1. Zr$_2$Al$_4$C$_5$ (space group R$\bar{3}$m), neutral Zr vacancy, Zr-rich: DFT (r2SCAN) defect formation energy 7.97 eV
2. Zr3O (space group R32), neutral O vacancy, site 6c at 0 0 0.21, O-rich: DFT (r2SCAN) defect formation energy 6.09 eV
3. HfZr4Se7Te3 (space group P3m1), neutral Hf-on-Zr antisite (site 2 of 4), 45-atom cell, from the pure elements: MS1 (remark: doubtful: it includes the strain energy of another functional's geometry) defect formation energy 0.22 eV
4. Y5Co4Ga3 (space group Pm), neutral Y vacancy, Y-rich: DFT (r2SCAN) defect formation energy 0.43 eV
5. Y2AuIn8 (space group Cmmm), neutral Au-on-Y antisite, 33-atom cell, from the pure elements: DFT (r2SCAN) defect formation energy 2.05 eV
6. NaCaLaF6 (space group P3), neutral F vacancy (next to 2 Ca, 8 F, 1 La and 1 Na), 27-atom cell, from the pure elements: DFT (r2SCAN) defect formation energy 6.84 eV
7. Sn$_2$WMoS$_8$ (space group P3m1), neutral Sn vacancy (site 1 of 2), 36-atom cell, from the pure elements: r2SCAN+D3(BJ) defect formation energy 3.91 eV
8. ordered In$_{0.375}$Ga$_{0.625}$Sb (space group P3m1), neutral In vacancy (site 3 of 3), 48-atom cell, from the pure elements: PET-OMat-S (machine-learned potential) defect formation energy 1.75 eV
9. Ba$_3$Sc$_2$Sb$_4$ (space group C2/m), neutral Sb vacancy (3-fold site), 36-atom cell, from the pure elements: DFT (r2SCAN) defect formation energy 3.85 eV
10. Ga$_3$B$_3$NAs$_5$ (space group P2), neutral N self-interstitial, 24-atom cell, from the pure elements: DFT (r2SCAN) (remark: doubtful) defect formation energy 0.45 eV
11. CdPtRh$_2$O$_6$ (space group Cmmm), neutral Cd vacancy, Cd-rich: DFT (r2SCAN) defect formation energy 3.00 eV
12. Hf2Ta2SSe7 (space group P3m1), neutral Hf vacancy (site 1 of 2), 36-atom cell, from the pure elements: HSE06+D3(BJ) (remark: doubtful: it includes the strain energy of another functional's geometry) defect formation energy 7.93 eV